First-principles data

DFT (r2SCAN) run on MgN6Zr5 (C2/m), In at infinite dilution finished: solution enthalpy ΔH_sol of indium = 2.01 eV, enthalpy of dissolution per In atom at saturation = 2.01 eV, volume change per In solute atom = 1.6 Å³